Simulation summary

When cubic Ir-Rh-Al compound Ir3RhAl4 (space group Im-3m, no. 229) is calculated with DFT-PBE, the cell volume (Z = 2) is 218.7 Å³ and the volume per atom is 13.67 Å³.
When rhombohedral PbSi2C2 (space group R3m, no. 160) is calculated with r2SCAN+rVV10, the conventional cell volume (hexagonal axes) is 454.1 Å³, the number of atoms in the cell is 30 and the volume per atom is 15.14 Å³.
When tetragonal Sr2ZnSn2OS6 (space group P-42_1m, no. 113) is calculated with SCAN, the unit cell volume (24 atoms) is 591.1 Å³.
When cubic ordered Cd0.25Zn0.75Se (space group P-43m, no. 215) is calculated with DFT-HSE06, the volume of the conventional unit cell (8 atoms) is 196.2 Å³.
When Ca3Fe2Si3O12 (space group Ia-3d) is calculated with BEEF-vdW, the volume of the conventional unit cell is 1826 Å³, the number of atoms in the cell is 160 and the volume per atom is 11.41 Å³.
When rhombohedral gallium aluminum oxide (GaAl3O6) (space group R-3, no. 148) is calculated with DFT-PBEsol, the volume of the unit cell (hexagonal axes) is 283.0 Å³ and the number of formula units Z is 3.
We ran DFT-r2SCAN on Hf2B (space group P-3m1) and found that its unit cell volume is 54.21 Å³ and its number of atoms in the cell is 3.
When Be2Sn2P3Bi (space group C2) is calculated with rVV10, the volume of the conventional unit cell (Z = 2) is 367.0 Å³ and the volume per atom is 22.94 Å³.
When rhombohedral ZrTaCN (space group R3m, no. 160) is calculated with PET-OMat-S (machine-learned potential), the volume of the conventional unit cell (hexagonal axes, Z = 3) is 141.0 Å³ and the volume per atom is 11.75 Å³.
When wurtzite gallium(III) nitride is calculated with SevenNet-0 (machine-learned potential), the cell volume V is 46.99 Å³, the number of formula units Z is 2 and the volume per atom is 11.75 Å³.
When rhombohedral Mg-Ti-Ru compound MgTi3Ru4 (space group R-3m, no. 166) is calculated with DFT-PBEsol, the unit cell volume (hexagonal axes, Z = 3) is 340.1 Å³.
When orthorhombic La-Co-Zn compound La6Co2Zn (space group Immm, no. 71) is calculated with DFT-r2SCAN, the unit cell volume is 1005 Å³, the number of formula units Z is 4 and the volume per atom is 27.91 Å³.
We ran DFT (LDA) on orthorhombic cadmium mercury sulfide (Cd2HgS3) (space group Imm2, no. 44) and found that its unit cell volume is 294.2 Å³, its number of formula units Z is 2 and its volume per atom is 24.52 Å³.
We ran MACE-MPA-0 (machine-learned potential) on tetragonal iridium gallium oxide (IrGaO4) (space group I4_1md, no. 109) and found that its unit cell volume (Z = 4) is 257.1 Å³ and its volume per atom is 10.71 Å³.
We ran DFT-HSE06 on monoclinic lutetium molybdenum oxide (LuMoO4) (space group C2/c, no. 15) and found that its unit cell volume (Z = 4) is 281.8 Å³ and its volume per atom is 11.74 Å³.
When tetragonal samarium cobalt germanide (SmCoGe) (space group P4/nmm, no. 129) is calculated with MACE-MPA-0 (machine-learned potential), the unit cell volume is 116.4 Å³ and the number of atoms in the cell is 6.